Compound  Space group  Theory  Result
In2BiCaTe4  No. 10  r2SCAN+rVV10  elastic modulus c46 15.8 GPa
Ag2MnFe2(PO4)3  C2/c  r2SCAN+U  elastic modulus c46 0.2 GPa
BiInPd4  No. 12  r2SCAN meta-GGA  elastic modulus c11 179 GPa; elastic modulus c12 116 GPa; elastic modulus c13 114 GPa; elastic modulus c22 127 GPa; elastic modulus c23 123 GPa; elastic modulus c33 143 GPa
Al2Ru2La2C  No. 12  r2SCAN meta-GGA  elastic modulus c44 43.2 GPa; elastic modulus c55 37.2 GPa; elastic modulus c66 44.7 GPa; elastic modulus c15 -15.4 GPa; elastic modulus c25 -2.4 GPa; elastic modulus c35 0.2 GPa
Cu2Pd3Hf2  No. 12  r2SCAN meta-GGA  elastic modulus c11 273 GPa; elastic modulus c12 130 GPa; elastic modulus c13 116 GPa; elastic modulus c22 223 GPa; elastic modulus c23 164 GPa; elastic modulus c33 209 GPa
RhBr3  C2/m  r2SCAN+rVV10  elastic modulus c44 6.6 GPa; elastic modulus c55 7.1 GPa; elastic modulus c66 23.8 GPa; elastic modulus c15 0.0 GPa; elastic modulus c25 -1.0 GPa; elastic modulus c35 -0.5 GPa
Ba2SrF6  Immm  r2SCAN meta-GGA  elastic modulus c11 100 GPa; elastic modulus c12 46.6 GPa; elastic modulus c13 45.3 GPa; elastic modulus c22 105 GPa; elastic modulus c23 46.5 GPa; elastic modulus c33 102 GPa
IrCoZrSc  No. 216  r2SCAN meta-GGA  elastic modulus c11 250 GPa; elastic modulus c12 111 GPa; elastic modulus c44 77.4 GPa